compound & space group & theory & result \\
\hline
intermetallic Ta$_5$NbMo$_6$ & Immm & r2SCAN meta-GGA & Nb–Mo nearest-neighbor distance 2.78 Å; Ta–Mo nearest-neighbor distance 2.78 Å \\
InCr$_2$Te$_4$ (indium chromium telluride) & Fd$\bar{3}$m & r2SCAN + SOC & μ$_{orb}$ of Cr (spins ∥ a) 0.008 Bohr magnetons; μ$_{orb}$ of Te (spins ∥ a) 0.006 Bohr magnetons \\
intermetallic MgCu$_3$ & I4/mmm & r2SCAN meta-GGA & ε$_1$ at 633 nm -14; imaginary part of the dielectric function at 633 nm 3.4 \\
AuGa$_4$S$_7$ (gold gallium sulfide) & Pmn2$_1$ & r2SCAN+rVV10 & electron occupation of the 5d subshell per gold atom 9.5; centre of gravity of the occupied Au 5d states with respect to the top of the valence band -3.17 eV; electron occupation of the 4s subshell per gallium atom 1.0; centre of gravity of the occupied Ga 4s states with respect to the top of the valence band -7.59 eV; electron occupation of the 4p subshell per gallium atom 1.7; electron occupation of the 3p subshell per sulfur atom 4.5 \\